First-principles data

r2SCAN+rVV10 gives CuNiMnTe3 [P21/m] a net magnetic moment of 0.49 μB per atom.
r2SCAN+rVV10 predicts that TiF [R-3m, rhombohedral] has a net magnetic moment of 0.00 μB per atom.
vdW-DF2 predicts that RuRb2ClBr5 [I4mm, tetragonal] (with the lattice vectors of Cs2RuClBr5) has a net magnetic moment of 0.22 μB per atom.
r²SCAN predicts that Ag3MgLi [P2_1/m, monoclinic] has a net magnetic moment of 0.00 μB per atom.
r²SCAN predicts that LiSiSe2 [P-1] has a net magnetic moment of 0.00 μB per atom.
r²SCAN gives Ir4LaGe6 [I-42m, tetragonal] a net magnetic moment of 0.00 μB per atom.
r²SCAN predicts that Sr4Mo3O10 [I4/mmm] has a net magnetic moment of 0.00 μB per atom.
r²SCAN predicts that FeSrGe2 [P2_1/m, monoclinic] has a net magnetic moment of 0.00 μB per atom.
r²SCAN predicts that ZrCr2 [Cmcm] has a net magnetic moment of 0.05 μB per atom.
r²SCAN gives Co2LaCaGe4 [Amm2, orthorhombic] a net magnetic moment of 0.00 μB per atom.
r2SCAN+rVV10 gives TcCuTlBr6 [P312, trigonal] a net magnetic moment of 0.00 μB per atom.
r²SCAN predicts that MnCa3N4 [Pmn2_1, orthorhombic] has a net magnetic moment of 0.12 μB per atom.